DFT results

Calculations on YSc2Ga4 (I4/mmm, No. 139) with DFT-r2SCAN yield a CIELAB lightness of 75, an a* of -5, a CIELAB b* of 1 and a CIELAB chroma of 5. Calculations on Tl2BeSnSe4 (I-4, No. 82) with r²SCAN+rVV10 yield an electron DOS mass mde of 4.0 m₀, an effective density of states in the conduction band at 300 K of 2e+20 per cm³, an energy separation to the next conduction band of 0.46 eV, a hole effective mass mh* of 0.53 m₀, a hole density-of-states effective mass of 0.84 m₀ and an effective density of states in the valence band at 300 K of 1.9e+19 per cm³.